Calculated properties

We ran r2SCAN+rVV10 on the (010) surface of C2H6K3O8P (space group P-1) (ending in half a plane of K over H) and found that its occupied surface-state energy relative to the VBM is 0.15 eV and its mean in-plane tensile surface stress is 0.0 N/m.

When a random alloy of ZnVAlO4 (space group I41/amd) is calculated with r2SCAN+U, the alloy mixing energy E_mix is 15.0 meV per atom, the regular solution parameter Ω is 0.210 eV per shared site, the net magnetic spin moment μ_spin is 0.00 μB per atom, the density ρ is 4.90 g/cm3 and the excess volume relative to Vegard's law is 0.3 %.

When O_F in rhombohedral ordered Sr₀.₅Ca₀.₅F₂ (space group #166) (Wyckoff 6c, x = 0, y = 0, z = 0.38) is calculated with r2SCAN with HSE06 band edges, the emission bandwidth at 300 K for electron capture by a center of charge 0 is 0.78 eV.

We ran r2SCAN shifted to the HSE06 gap on triclinic KAg₂Se₂O₆ (space group #2) and found that its calculated absorption onset energy minus bandgap is 0.00 eV, its photon energy at which the direct absorption coefficient reaches 10 μm⁻¹ is 0.92 eV, its direct-transition absorption coefficient α(589 nm) is 19 per μm and its photovoltaic efficiency limit of a 0.5 μm film from direct optical transitions is 29.4 %.

We ran r2SCAN+rVV10 on triclinic (C₄H₆O₆)(C₄H₄N₂) (space group #1) and found that its electron density-of-states effective mass is 6.2 m0, its conduction-band effective DOS at 300 K is 3.9e+20 cm⁻³, its splitting between the lowest and second-lowest conduction bands is 1.28 eV, its effective hole mass is 24 m0, its valence band DOS mass is 20 m0 and its effective density of states in the valence band at 300 K is 2.2e+21 cm⁻³.

We ran B1WC on tetragonal AgBaO₂ (space group #123) and found that its average volume per atom is 16.1 Å3/atom.

We ran HSE06+BSE on trigonal LiRbGeF₆ (space group #149) and found that its binding energy of the first direct exciton is 3.096 eV, its EX (lowest bright state) is 6.541 eV and its refractive index at 589 nm including excitonic effects is 1.439.

When trigonal Zn₃TeSe₂ (space group #156) is calculated with r²SCAN, the formation enthalpy is -0.73 eV atom⁻¹.